Computed values

Calculations on ordered InP₀.₂₅As₀.₇₅ (space group I-42m) with PET-OMAD-S (machine-learned potential) yield a volume of the unit cell (16 atoms) of 440.1 Å³.
Calculations on Ag₂MgSiS₄ (space group Pc) with r²SCAN yield a volume of the conventional unit cell of 346.9 Å³ and a number of atoms in the cell of 16.
Calculations on VMoS₂Se₂ (space group P-6m2) with LDA yield a cell volume V of 107.2 Å³ and a number of atoms in the cell of 6.
Calculations on In₅Ga₂P₅As₂ (space group R3m) with PET-MAD-S 1.6 (machine-learned potential) yield a unit cell volume (hexagonal axes) of 1046 Å³ and a number of formula units Z of 3.
With r²SCAN, we obtain for CsTh2(PO4)3 (space group C2/c) a unit cell volume of 1003 Å³, a number of formula units Z of 4 and a volume per atom of 13.93 Å³.
Calculations on La₂SiO₅ (lanthanum oxyorthosilicate) (space group P2₁/c) with r²SCAN yield a unit-cell volume (Z = 4) of 469.4 Å³.
With GGA-PBEsol, we obtain for MgCd₂BeSSe₃ (space group Pm) a unit-cell volume (8 atoms) of 189.2 Å³.
With CHGNet 0.3.0 (machine-learned potential), we obtain for Pt (space group Fm-3m) a unit cell volume of 62.87 Å³ and a number of atoms in the cell of 4.